| compound | symmetry | system | functional | remark | result | experiment |
|---|---|---|---|---|---|---|
| MgNi5Te6 | P-31m, #162 | - | PBEsol+DMFT | - | electronic specific-heat coefficient γ 24.46 mJ/(mol K²) | - |
| MgCo2B2 | I4/mmm | (100) surface, 3.4 Å film | PBEsol+DMFT | - | electronic specific-heat coefficient γ 9.870 mJ/(mol K²) | - |
| Ca3Ga2Al3 | P63/mmc, #194 | - | r²SCAN | - | distance to the convex hull 6 meV atom⁻¹; atomisation energy per atom 3.29 eV atom⁻¹; density of states at the Fermi energy 0.34 per eV per atom; bare Sommerfeld coefficient 6.48 mJ/(mol K²); theoretical density 3.13 g/cm³ | - |
| Ti4C2AsSe | P-6m2, #187 | - | r²SCAN | - | distance to the convex hull 9 meV atom⁻¹; atomisation energy per atom 6.03 eV atom⁻¹; density of states at the Fermi energy 0.40 per eV per atom; bare Sommerfeld coefficient 7.60 mJ/(mol K²); theoretical density 5.75 g/cm³ | - |
| PtSiBi | R-3m | - | r2SCAN+rVV10 | - | distance to the convex hull 59 meV atom⁻¹; atomisation energy per atom 4.89 eV atom⁻¹; density of states at the Fermi energy 0.31 per eV per atom; bare Sommerfeld coefficient 2.19 mJ/(mol K²); theoretical density 11.16 g/cm³; formation energy per atom including spin-orbit coupling -0.377 eV atom⁻¹ | - |
| Ru5Ni3Ir3Co | Imm2, #44 | - | PBEsol+DMFT | - | electronic specific-heat coefficient γ 50.87 mJ/(mol K²) | - |
| Zr3Ti3CoSe2 | P-62m | - | PBEsol+DMFT | - | electronic specific-heat coefficient γ 16.209 mJ/(mol K²) | - |
| NbTa2Fe3 | P4/mmm | - | PBEsol+DMFT | - | electronic specific-heat coefficient γ 59.880 mJ/(mol K²) | - |
| Fe2PdAl2B2 | Cmmm | - | PBEsol+DMFT | - | electronic specific-heat coefficient γ 35.861 mJ/(mol K²) | - |
| orthorhombic KCdF3 | Pnma | - | r²SCAN | - | lattice vibrational entropy at 50 K 20.0 J/(mol K); lattice vibrational entropy at 100 K 58.5 J/(mol K); lattice vibrational entropy at 200 K 121.0 J/(mol K); lattice vibrational entropy at 298 K 165.0 J/(mol K); lattice vibrational entropy at 600 K 248.0 J/(mol K); lattice vibrational entropy at 1000 K 311.0 J/(mol K) | - |
| Y3Se | R-3m, #166 | - | r2SCAN+rVV10 | - | distance to the convex hull 42 meV atom⁻¹; atomisation energy per atom 4.91 eV atom⁻¹; density of states at the Fermi energy 0.70 per eV per atom; bare Sommerfeld coefficient 6.64 mJ/(mol K²); theoretical density 4.83 g/cm³ | - |
| La2AlGe6 | C2/m, #12 | - | r²SCAN | - | distance to the convex hull 5 meV atom⁻¹; atomisation energy per atom 4.39 eV atom⁻¹; density of states at the Fermi energy 0.26 per eV per atom; bare Sommerfeld coefficient 5.49 mJ/(mol K²); theoretical density 6.21 g/cm³ | - |
| a-Si0.68B0.22Mg0.1O0.44N0.9 | - | - | r2SCAN+rVV10 | a learned potential made the glass | vibrational entropy at 300 K 1.31 k_B per atom; zero-point energy 113 meV atom⁻¹ | - |
| Ti2IrSi2 | P4/mbm | - | PBEsol+DMFT | - | electronic specific-heat coefficient γ 9.430 mJ/(mol K²) | - |
| ordered Sr0.5Ca0.5Zn | Pmc21, #26 | - | r²SCAN | - | distance to the convex hull 20 meV atom⁻¹; atomisation energy per atom 1.92 eV atom⁻¹; density of states at the Fermi energy 0.71 per eV per atom; bare Sommerfeld coefficient 3.34 mJ/(mol K²); theoretical density 3.70 g/cm³ | - |
| YScIrNi(110) | F-43m, #216 | 4.6 Å thin film | PBEsol+DMFT | - | electronic specific-heat coefficient γ 6.132 mJ/(mol K²) | - |
| CsPtUSe3 | Cmcm, #63 | - | r2SCAN+rVV10 | - | distance to the convex hull 28 meV atom⁻¹; atomisation energy per atom 4.75 eV atom⁻¹; density of states at the Fermi energy 0.41 per eV per atom; bare Sommerfeld coefficient 5.88 mJ/(mol K²); theoretical density 7.88 g/cm³; formation energy per atom including spin-orbit coupling -1.248 eV atom⁻¹ | - |
| CsAgMn2I8 | R-3, #148 | - | r2SCAN+U+rVV10 | - | distance to the convex hull 106 meV atom⁻¹; density of states at the Fermi energy 0.55 per eV per atom; bare Sommerfeld coefficient 15.6 mJ/(mol K²); theoretical density 4.90 g/cm³; formation energy per atom including spin-orbit coupling -0.679 eV atom⁻¹ | - |
| Pd5Pt6Sb | Immm, #71 | - | r²SCAN | - | distance to the convex hull 41 meV atom⁻¹; atomisation energy per atom 4.88 eV atom⁻¹; density of states at the Fermi energy 1.21 per eV per atom; bare Sommerfeld coefficient 34.1 mJ/(mol K²); theoretical density 16.32 g/cm³; formation energy per atom including spin-orbit coupling -0.112 eV atom⁻¹ | - |
| YAu2(SO4)4 | C2/m | - | r²SCAN | - | lattice vibrational entropy at 50 K 44 J/(mol K); lattice vibrational entropy at 100 K 129 J/(mol K); lattice vibrational entropy at 200 K 288 J/(mol K); lattice vibrational entropy at 298 K 419 J/(mol K); lattice vibrational entropy at 600 K 722 J/(mol K); lattice vibrational entropy at 1000 K 987 J/(mol K) | - |
| Ba2Cu5Zn12 | R-3m, #166 | - | r²SCAN | - | distance to the convex hull 64 meV atom⁻¹; atomisation energy per atom 2.30 eV atom⁻¹; density of states at the Fermi energy 0.31 per eV per atom; bare Sommerfeld coefficient 13.7 mJ/(mol K²); theoretical density 7.30 g/cm³ | - |
| Nb4WCr | P4/mmm | - | PBEsol+DMFT | - | electronic specific-heat coefficient γ 19.542 mJ/(mol K²) | - |
| Ca2TcO4 | I4/mmm, #139 | - | PBEsol+DMFT | - | electronic specific-heat coefficient γ 13.447 mJ/(mol K²) | - |
| IrCu5 | C2/m | - | r²SCAN | - | distance to the convex hull 51 meV atom⁻¹; atomisation energy per atom 4.38 eV atom⁻¹; density of states at the Fermi energy 0.53 per eV per atom; bare Sommerfeld coefficient 7.56 mJ/(mol K²); theoretical density 11.71 g/cm³; formation energy per atom including spin-orbit coupling 0.045 eV atom⁻¹ | - |
| Ti2FeAuCo2Al2 | P-4m2, #115 | biaxially strained by +0.75% in the (001) plane | PBEsol+DMFT | - | electronic specific-heat coefficient γ 26.656 mJ/(mol K²) | - |
| Sr2InSn | P21/m, #11 | - | r²SCAN | - | distance to the convex hull 11 meV atom⁻¹; atomisation energy per atom 3.02 eV atom⁻¹; density of states at the Fermi energy 0.45 per eV per atom; bare Sommerfeld coefficient 4.28 mJ/(mol K²); theoretical density 4.76 g/cm³; formation energy per atom including spin-orbit coupling -0.710 eV atom⁻¹ | - |
| ScMnRuSi2 | I-4m2, #119 | - | r²SCAN | - | distance to the convex hull 18 meV atom⁻¹; atomisation energy per atom 5.32 eV atom⁻¹; density of states at the Fermi energy 0.31 per eV per atom; bare Sommerfeld coefficient 3.70 mJ/(mol K²); theoretical density 5.57 g/cm³ | - |
| TaRh | - | (001) film, about 11 Å thick ({0001} on the underlying hexagonal axes), with Cu for the outermost Rh | PBEsol+DMFT | doubtful: the cells may differ in a second way, such as a distortion that only some of them made, so their differences needn't come from the stated change | electronic specific-heat coefficient γ 4.528 mJ/(mol K²) | - |
| Zr2Ag2Al | Cmmm | - | r²SCAN | - | distance to the convex hull 92 meV atom⁻¹; atomisation energy per atom 4.32 eV atom⁻¹; density of states at the Fermi energy 0.53 per eV per atom; bare Sommerfeld coefficient 6.25 mJ/(mol K²); theoretical density 7.22 g/cm³ | - |
| Rh2AgGe | P4/mmm, #123 | P4/mmm configuration, 33% heteroatomic pairs | PBEsol+DMFT | - | electronic specific-heat coefficient γ 5.184 mJ/(mol K²) | - |
| Sr3Cu2O6 | I4/mmm, #139 | - | r²SCAN | - | distance to the convex hull 62 meV atom⁻¹; atomisation energy per atom 4.73 eV atom⁻¹; density of states at the Fermi energy 0.17 per eV per atom; bare Sommerfeld coefficient 4.4 mJ/(mol K²); theoretical density 5.50 g/cm³ | - |
| orthorhombic Cu3AsS4 | - | - | r²SCAN | - | lattice vibrational entropy at 50 K 27.2 J/(mol K); lattice vibrational entropy at 100 K 81.6 J/(mol K); lattice vibrational entropy at 200 K 178.4 J/(mol K); lattice vibrational entropy at 298 K 248.0 J/(mol K); lattice vibrational entropy at 600 K 380.8 J/(mol K); lattice vibrational entropy at 1000 K 480.8 J/(mol K) | standard entropy = 257.6 J/(mol K) (enargite, 298.15 K) |